DFT results

formula & symmetry & functional & result \\
\hline
CdXeF$_{10}$B$_2$ & P2$_1$/c & HSE06 & calculated energy band gap of an isolated layer 5.39 eV \\
BiOBr & P4/nmm & r2SCAN+rVV10 & calculated energy band gap of an isolated layer 2.85 eV; calculated lowest single-layer direct bandgap 3.41 eV; calculated monolayer bandgap with SOC 2.47 eV \\